DFT results

PET-OMAD-S (machine-learned potential) gives BaAg2S2 in I4/mmm a minimum optical phonon frequency ω_min at the Γ point (imaginary modes negative) of 50.53 cm⁻¹, a mean coefficient of linear thermal expansion at room temperature of 31.01 ×10⁻⁶ K⁻¹, a linear thermal expansivity normal to the c-axis at room temperature of 22.02 ×10⁻⁶ K⁻¹, a linear thermal expansion coefficient parallel to the c axis at room temperature of 48.99 ×10⁻⁶ K⁻¹, a Gruneisen gamma at room temperature of 3.060 and a C_p at room temperature of 130.55 J/(mol K). PET-OMAD-S (machine-learned potential) gives CdAlBiTe in R3m a minimum optical phonon frequency ω_min at the Γ point (imaginary modes negative) of 31.04 cm⁻¹, a mean coefficient of linear thermal expansion at room temperature of 8.334 ×10⁻⁶ K⁻¹, a linear thermal expansivity normal to the c-axis at room temperature of 9.404 ×10⁻⁶ K⁻¹, a linear thermal expansion coefficient parallel to the c axis at room temperature of 6.193 ×10⁻⁶ K⁻¹, a Gruneisen gamma at room temperature of 0.841 and a C_p at room temperature of 95.80 J/(mol K). PET-OMAD-S (machine-learned potential) predicts that YAu2 in I4/mmm has a minimum optical phonon frequency ω_min at the Γ point (imaginary modes negative) of 80.98 cm⁻¹, a mean coefficient of linear thermal expansion at room temperature of 14.24 ×10⁻⁶ K⁻¹, a linear thermal expansivity normal to the c-axis at room temperature of 15.19 ×10⁻⁶ K⁻¹, a linear thermal expansion coefficient parallel to the c axis at room temperature of 12.35 ×10⁻⁶ K⁻¹, a Gruneisen gamma at room temperature of 2.253 and a C_p at room temperature of 75.18 J/(mol K). PET-OMAD-S (machine-learned potential) predicts that Ba2ZrNbO6 in Fm-3m has a minimum optical phonon frequency ω_min at the Γ point (imaginary modes negative) of 102.0 cm⁻¹, a mean coefficient of linear thermal expansion at room temperature of 9.065 ×10⁻⁶ K⁻¹, a Gruneisen gamma at room temperature of 1.847, a C_p at room temperature of 211.1 J/(mol K) and a third-law entropy at 298.15 K of 238.1 J/(mol K).